Formula & Symmetry & Functional & Result \\
\hline
orthorhombic As3GeKNa4 & Pnma & r²SCAN+rVV10 & average atomic basin volume of potassium from Bader analysis 23.4 Å³; average atomic basin volume of sodium from Bader analysis 10.6 Å³; average atomic basin volume of germanium from Bader analysis 23.5 Å³; average atomic basin volume of arsenic from Bader analysis 47.5 Å³ \\
Sr6Ca2Co5Fe3O24 & P1 & r²SCAN+U & average atomic basin volume of strontium from Bader analysis 14.9 Å³; average atomic basin volume of calcium from Bader analysis 11.7 Å³; average atomic basin volume of cobalt from Bader analysis 6.9 Å³; average atomic basin volume of iron from Bader analysis 6.6 Å³; average atomic basin volume of oxygen from Bader analysis 11.8 Å³ \\
RbFeCrS3 & P21/m & DFT-r2SCAN & average atomic basin volume of rubidium from Bader analysis 27.0 Å³; average atomic basin volume of iron from Bader analysis 11.7 Å³; average atomic basin volume of chromium from Bader analysis 9.9 Å³; average atomic basin volume of sulfur from Bader analysis 27.2 Å³ \\
PdF4 & P2/c & r²SCAN+rVV10 & average atomic basin volume of palladium from Bader analysis 10.7 Å³; average atomic basin volume of fluorine from Bader analysis 13.6 Å³ \\
monoclinic Ag2O6SrTe & P2_1/c & DFT-r2SCAN & average atomic basin volume of silver from Bader analysis 15.9 Å³; average atomic basin volume of strontium from Bader analysis 16.6 Å³; average atomic basin volume of tellurium from Bader analysis 8.6 Å³; average atomic basin volume of oxygen from Bader analysis 13.2 Å³ \\
Sc6PuO12 & R-3 & r²SCAN+U & average atomic basin volume of scandium from Bader analysis 8.6 Å³; average atomic basin volume of plutonium from Bader analysis 13.7 Å³; average atomic basin volume of oxygen from Bader analysis 13.3 Å³ \\
orthorhombic BaGe2Rh3 & Imma & DFT-r2SCAN & average atomic basin volume of barium from Bader analysis 23.1 Å³; average atomic basin volume of rhodium from Bader analysis 18.9 Å³; average atomic basin volume of germanium from Bader analysis 14.6 Å³ \\
orthorhombic GeMn5V6 & Immm & DFT-r2SCAN & average atomic basin volume of vanadium from Bader analysis 11.7 Å³; average atomic basin volume of manganese from Bader analysis 14.9 Å³; average atomic basin volume of germanium from Bader analysis 18.8 Å³ \\